r2SCAN+rVV10 predicts that rhombohedral Rb$_{7}$InGe$_{8}$Te$_{12}$ [R3] has a volume of 36 Å³ per atom. r2SCAN+U+rVV10 predicts that Rb3NaV2Br9 [C2/m] has a volume of 30 Å³ per atom.